Computed values

Q: What does r²SCAN give for Ga₂Sr₂SiO₇ (P2₁, no. 4)?
A: The heat capacity at 50 K and constant volume is 42 J/(mol K), the heat capacity at 100 K and constant volume is 103 J/(mol K), the heat capacity at 200 K and constant volume is 179 J/(mol K), the heat capacity at 298 K and constant volume is 221 J/(mol K), the heat capacity at 600 K and constant volume is 272 J/(mol K) and the heat capacity at 1000 K and constant volume is 288 J/(mol K).

Task: estimate the r2SCAN+U result for MoF₃ (R-3c, no. 167).
Answer: heat capacity at 50 K and constant volume 16.4 J/(mol K), heat capacity at 100 K and constant volume 41.2 J/(mol K), heat capacity at 200 K and constant volume 70.0 J/(mol K), heat capacity at 298 K and constant volume 82.8 J/(mol K), heat capacity at 600 K and constant volume 94.8 J/(mol K) and heat capacity at 1000 K and constant volume 98.0 J/(mol K)

Task: estimate the r²SCAN result for In₆Ba₁₁O₃ (I4/mcm, no. 140).
Answer: heat capacity at 50 K and constant volume 304 J/(mol K), heat capacity at 100 K and constant volume 422 J/(mol K), heat capacity at 200 K and constant volume 476 J/(mol K), heat capacity at 298 K and constant volume 488 J/(mol K), heat capacity at 600 K and constant volume 496 J/(mol K) and heat capacity at 1000 K and constant volume 498 J/(mol K)

Q: What does r²SCAN give for BeP₂ (C2/c, no. 15)?
A: The heat capacity at 50 K and constant volume is 4.2 J/(mol K), the heat capacity at 100 K and constant volume is 17.1 J/(mol K), the heat capacity at 200 K and constant volume is 40.5 J/(mol K), the heat capacity at 298 K and constant volume is 54.3 J/(mol K), the heat capacity at 600 K and constant volume is 68.7 J/(mol K) and the heat capacity at 1000 K and constant volume is 72.6 J/(mol K).

Q: What does r²SCAN give for Nb₃Ba₄O₁₀ (I4/mmm, no. 139)?
A: The heat capacity at 50 K and constant volume is 70 J/(mol K), the heat capacity at 100 K and constant volume is 167 J/(mol K), the heat capacity at 200 K and constant volume is 294 J/(mol K), the heat capacity at 298 K and constant volume is 352 J/(mol K), the heat capacity at 600 K and constant volume is 403 J/(mol K) and the heat capacity at 1000 K and constant volume is 416 J/(mol K).

Task: estimate the r²SCAN result for SrNaBO₃ (P2₁/c, no. 14).
Answer: heat capacity at 50 K and constant volume 19.2 J/(mol K), heat capacity at 100 K and constant volume 54.6 J/(mol K), heat capacity at 200 K and constant volume 89.4 J/(mol K), heat capacity at 298 K and constant volume 106.8 J/(mol K), heat capacity at 600 K and constant volume 131.4 J/(mol K) and heat capacity at 1000 K and constant volume 142.2 J/(mol K)

Task: estimate the r²SCAN result for cubic In₂O₃.
Answer: heat capacity at 50 K and constant volume 15.0 J/(mol K), heat capacity at 100 K and constant volume 41.0 J/(mol K), heat capacity at 200 K and constant volume 79.5 J/(mol K), heat capacity at 298 K and constant volume 99.0 J/(mol K), heat capacity at 600 K and constant volume 117.0 J/(mol K) and heat capacity at 1000 K and constant volume 122.0 J/(mol K)
In experiments on In2O3 (Ia-3), the heat capacity is 93.78 J/(mol K) (298 K).

Task: estimate the r²SCAN result for ordered BeSe₀.₅S₀.₅ (P-4m2, no. 115).
Answer: heat capacity at 50 K and constant volume 4.6 J/(mol K), heat capacity at 100 K and constant volume 14.2 J/(mol K), heat capacity at 200 K and constant volume 29.4 J/(mol K), heat capacity at 298 K and constant volume 37.8 J/(mol K), heat capacity at 600 K and constant volume 46.2 J/(mol K) and heat capacity at 1000 K and constant volume 48.6 J/(mol K)

Task: estimate the r²SCAN result for Co₁₆Hf₆Si₇ (Fm-3m, no. 225).
Answer: heat capacity at 50 K and constant volume 104 J/(mol K), heat capacity at 100 K and constant volume 328 J/(mol K), heat capacity at 200 K and constant volume 563 J/(mol K), heat capacity at 298 K and constant volume 641 J/(mol K), heat capacity at 600 K and constant volume 702 J/(mol K) and heat capacity at 1000 K and constant volume 716 J/(mol K)

Q: What does r²SCAN give for VAg₂BaSeS₃ (P1, no. 1)?
A: The heat capacity at 50 K and constant volume is 86.4 J/(mol K), the heat capacity at 100 K and constant volume is 136.0 J/(mol K), the heat capacity at 200 K and constant volume is 174.4 J/(mol K), the heat capacity at 298 K and constant volume is 186.4 J/(mol K), the heat capacity at 600 K and constant volume is 196.0 J/(mol K) and the heat capacity at 1000 K and constant volume is 198.4 J/(mol K).

Task: estimate the r2SCAN+rVV10 result for WZnO₄ (C2/c, no. 15).
Answer: heat capacity at 50 K and constant volume 21.6 J/(mol K), heat capacity at 100 K and constant volume 49.8 J/(mol K), heat capacity at 200 K and constant volume 88.2 J/(mol K), heat capacity at 298 K and constant volume 110.4 J/(mol K), heat capacity at 600 K and constant volume 136.2 J/(mol K) and heat capacity at 1000 K and constant volume 144.6 J/(mol K)
Experiment gives WZnO4 (P2/c) a heat capacity of 125.5 J/(mol K) (298 K).

Q: What does r²SCAN give for AlIrHfMg (F-43m, no. 216)?
A: The heat capacity at 50 K and constant volume is 23.6 J/(mol K), the heat capacity at 100 K and constant volume is 54.0 J/(mol K), the heat capacity at 200 K and constant volume is 81.6 J/(mol K), the heat capacity at 298 K and constant volume is 90.8 J/(mol K), the heat capacity at 600 K and constant volume is 97.2 J/(mol K) and the heat capacity at 1000 K and constant volume is 98.8 J/(mol K).